- monoclinic LaAu₂Al₃ [C2/m]: r²SCAN magnetic moment 0.00 μB/formula unit
- rhombohedral HfAl₈C₇ [R3̄m]: r²SCAN magnetic moment 0.00 μB/formula unit